Computed values

Task: estimate the LDA result for Cs$_{2}$SbOCl$_{5}$ in No. 107 (remark: doubtful).
Answer: mean high-frequency relative permittivity 3.011 and directionally averaged long-wavelength refractive index 1.735

Task: estimate the LDA result for Rb$_{2}$MgI$_{4}$ in No. 139.
Answer: mean high-frequency relative permittivity 3.432, directionally averaged long-wavelength refractive index 1.853 and optical birefringence (extraordinary minus ordinary) -0.033

Task: estimate the r2SCAN result for TiO$_{2}$ in No. 33 (uniaxial strain ε = -2% along [010]).
Answer: mean high-frequency relative permittivity 2.986 and directionally averaged long-wavelength refractive index 1.728
Measurements on unstrained TiO2 (phase not stated) find a refractive index of 2.71 (polymorph). Measurements on unstrained TiO2 (rutile, P42/mnm) find an electronic permittivity of 7.37 (weighted mean over directions).

Q: What does PBEsol give for LiNbIrTl in No. 216 (remark: doubtful)?
A: The mean high-frequency relative permittivity is 25.97 and the directionally averaged long-wavelength refractive index is 5.096.

Q: What does r2SCAN give for KSnSe$_{3}$ in No. 2?
A: The mean high-frequency relative permittivity is 5.817 and the directionally averaged long-wavelength refractive index is 2.412.

Task: estimate the PBEsol+D3(BJ)-ATM result for NaTaF$_{6}$ in No. 225.
Answer: mean high-frequency relative permittivity 1.859, directionally averaged long-wavelength refractive index 1.363 and optical birefringence (extraordinary minus ordinary) 0.000

Q: What does PBEsol give for InGaSe$_{3}$ in No. 9 (remark: doubtful)?
A: The mean high-frequency relative permittivity is 8.467 and the directionally averaged long-wavelength refractive index is 2.910.

Q: What does r²SCAN+D3(BJ) give for Ga2GeSe in I-42d (remark: doubtful)?
A: The mean high-frequency relative permittivity is 12.07 and the directionally averaged long-wavelength refractive index is 3.475.